{"compound": "Co2Pt2Rh3", "space_group": "R3m, No. 160", "method": "PBEsol", "E_f [eV per atom]": 0.04}